First-principles data

| Formula | Symmetry | Theory | Remark | Result |
|---|---|---|---|---|
| AgPO3 | R3 | GGA-PBE | - | cell volume (hexagonal axes) 2012 Å³; number of formula units Z 9 |
| W2Ir3Ru3 | P-3m1 | GGA-PBEsol | - | cell volume (16 atoms) 224.9 Å³ |
| graphite (C) | P63/mmc | rev-vdW-DF2 | - | cell volume (4 atoms) 34.92 Å³; volume per atom 8.731 Å³ |
| K4FeTe3 | C2/c | r²SCAN | - | cell volume 6334 Å³; number of formula units Z 20 |
| Pb7SnSe8 | Fm-3m | GGA-PBEsol | - | cell volume (64 atoms) 1801 Å³ |
| CdZnSn2N4 | Pmn21 | r²SCAN | - | cell volume (16 atoms) 231.4 Å³ |
| TaWMo2P4 | Pmm2 | MACE-MPA-0 (machine-learned potential) | - | cell volume 115.7 Å³; number of atoms in the cell 8 |
| TaCo | Pm-3m | GGA-PBEsol | not the ground state | cell volume (Z = 1) 28.02 Å³; volume per atom 14.01 Å³ |
| Ga2PbBr6 | R3 | vdW-DF2 | - | cell volume (hexagonal axes) 987.8 Å³; number of formula units Z 3 |
| LaY3Sc4O12 | Pm | HSE | - | cell volume 249.4 Å³; number of atoms in the cell 20; volume per atom 12.47 Å³ |
| CaSiPAs | I212121 | r²SCAN | - | cell volume 366.5 Å³; number of atoms in the cell 16 |
| WFe3 | P4/mmm | r²SCAN | - | cell volume 50.31 Å³; number of atoms in the cell 4; volume per atom 12.58 Å³ |
| SnPb2SiO8 | Immm | r²SCAN | - | cell volume 285.3 Å³; number of formula units Z 2 |
| spinel LiTi2O4 | Fd-3m | r²SCAN | - | cell volume 590.2 Å³; number of atoms in the cell 56 |
| Ca2MnO4 | I4/mmm | r²SCAN | - | cell volume (Z = 2) 160.3 Å³ |
| CuAu5 | Cmmm | r²SCAN | - | cell volume (12 atoms) 199.4 Å³; volume per atom 16.62 Å³ |
| Ti2V4Pd3 | Fmm2 | SevenNet-l3i5 (machine-learned potential) | - | cell volume (36 atoms) 531.7 Å³ |
| B2O3 | R-3 | r2SCAN+rVV10 | - | cell volume (hexagonal axes, 30 atoms) 306.0 Å³ |
| HfNb3CN2 | Imm2 | GGA-PBEsol | - | cell volume (14 atoms) 171.4 Å³; volume per atom 12.24 Å³ |
| Np(PO4)F | Pnma | r2SCAN+U | - | cell volume (Z = 4) 382.2 Å³ |
| Pd8P2S | C2/m | r²SCAN | - | cell volume (Z = 2) 324.5 Å³ |
| V2O5 | I4/mmm | GGA-PBE | - | cell volume 220.1 Å³; number of formula units Z 2 |
| SrMg3GeN4 | I41/a | r²SCAN | - | cell volume 1881 Å³; number of formula units Z 16 |
| Al4Si4C7 | R-3m | r²SCAN | - | cell volume (hexagonal axes, Z = 3) 488.2 Å³ |
| rock-salt SrTe | - | r²SCAN | - | cell volume (8 atoms) 301.6 Å³; volume per atom 37.70 Å³ |
| HfNiGe | P-6m2 | DFT-LDA | - | cell volume (Z = 1) 43.81 Å³ |
| Ta3MnO8 | Cm | PET-OMat-S (machine-learned potential) | not the ground state | cell volume (24 atoms) 337.8 Å³ |
| Rb2CuCl2Br2 | Cmce | r²SCAN | - | cell volume 855.8 Å³; number of atoms in the cell 28; volume per atom 30.56 Å³ |
| LiInSi | F-43m | r²SCAN | - | cell volume (12 atoms) 241.8 Å³ |
| Ca2VN3 | C2/c | MACE-MPA-0 (machine-learned potential) | - | cell volume (48 atoms) 680.9 Å³; volume per atom 14.18 Å³ |
| normal spinel MgIn2S4 | - | r2SCAN+rVV10 | - | cell volume (56 atoms) 1247 Å³ |
| BaInGa2Ge | Imm2 | SevenNet-l3i5 (machine-learned potential) | - | cell volume (Z = 2) 253.2 Å³; volume per atom 25.32 Å³ |